Task: estimate the r2SCAN+rVV10 result for Ag<sub>2</sub>CdSiSe<sub>3</sub>S (Cm).
Answer: highest phonon frequency 502 cm-1, highest longitudinal phonon frequency at gamma 502 cm-1, mean phonon frequency 164 cm-1, Debye temperature of the mean phonon frequency 315 K, widest phonon gap 115 cm-1 and zero point energy 30.5 meV/atom

Q: What does DFT (r2SCAN) give for BaSrCu<sub>6</sub>Si<sub>2</sub> (P2<sub>1</sub>/m) (2/2 superlattice)?
A: The formation energy is -0.17 eV/atom.